First-principles data

BaGa₄O₇ (space group P6₃/m, No. 176) / r²SCAN / ΔE_f: -2.32 eV atom⁻¹
C₇H₃Br₂NO (space group P1̄, No. 2) / r2SCAN+rVV10 / ΔE_f: -0.02 eV atom⁻¹
PbNb₂O₆ (space group C2/m, No. 12) / r²SCAN / ΔE_f: -2.59 eV atom⁻¹
Fe₅Si (space group Cmmm, No. 65) / r²SCAN / ΔE_f: -0.13 eV atom⁻¹
HoRh₃B₂ (space group P6/mmm, No. 191) / r²SCAN / ΔE_f: -0.79 eV atom⁻¹
V₆FeIr (space group Amm2, No. 38) / r²SCAN / ΔE_f: -0.27 eV atom⁻¹
Al₇As₃Sb₄ (space group R3m, No. 160) / r²SCAN / ΔE_f: -0.38 eV atom⁻¹
Na2Nb2SeS3 (space group P3m1) / r²SCAN / ΔE_f: -1.37 eV atom⁻¹
Ba₃TaO₆ (space group C2/m, No. 12) / r²SCAN / ΔE_f: -2.92 eV atom⁻¹
BaGa2Te2S2 (space group Cccm) / r2SCAN+rVV10 / ΔE_f: -1.12 eV atom⁻¹
Pd₂Ga₂Ge (space group P3̄m1, No. 164) / r2SCAN+D3(BJ)-ATM / ΔE_f: -0.39 eV atom⁻¹
SrRhAs (space group P213) / r²SCAN / ΔE_f: -1.00 eV atom⁻¹